Calculations on pyrochlore lutetium pyrogermanate (space group Fd-3m, cubic) (temp. 300 K) with r2SCAN meta-GGA yield a lattice thermal conductivity of 4.4 W/(m K), an isotopically pure lattice thermal conductivity of 4.4 W/(m K), a lattice thermal conductivity in 100 nm grains of 3.0 W/(m K), a lattice thermal diffusivity of 1.5 mm²/s, an isochoric heat capacity of 2.85 MJ/(m³ K) and a heat capacity weighted anharmonic linewidth percent of frequency of 2.7.